formula, symmetry, functional, energy above hull [meV/atom], cohesive energy [eV/atom], states at Fermi level [per eV per atom], unenhanced Sommerfeld coefficient [mJ/(mol K²)], density [g/cm³]
hexagonal LuScIn, P63/mmc, r²SCAN, 0.0, 4.03, 0.91, 6.42, 7.58